DFT-r2SCAN predicts that Cu1 Ga1 In1 Te4 in P222 has a volume of the unit cell (7 atoms) of 220.1 Å³ and a volume per atom of 31.44 Å³.
PET-OMAD-S+D3(BJ) (machine-learned potential) gives wurtzite gallium(III) antimonide in P63mc a volume of the unit cell (Z = 2) of 109.8 Å³.
rVV10 predicts that Mo1 Se8 Ti2 W1 in Cm has a volume of the unit cell (24 atoms) of 527.8 Å³.
DFT-PBEsol predicts that Hg2HfZrSi2 in P-3m1 has a volume of the unit cell of 109.3 Å³ and a number of atoms in the cell of 6.